At the r2SCAN level, Pd8Ru (I4/mmm) shows an interband ε2 (3 eV) of 11 and an interband ε2 (5 eV) of 4.9. According to r2SCAN, SrPdPtGe2 (P4/nmm) has an interband ε2 (3 eV) of 5.4 and an interband ε2 (5 eV) of 5.8.